Simulation summary

Calculations on ZnPd₆Ba₂P (#166) with r2SCAN meta-GGA yield a unit cell volume (hexagonal axes, Z = 3) of 634.2 Å³ and a volume per atom of 21.14 Å³.